Computed values

## HoAu2Si2 [I4/mmm]
r²SCAN results
λ at the reflectance dip: 630 nm
reflectance at the dip minimum: 47 %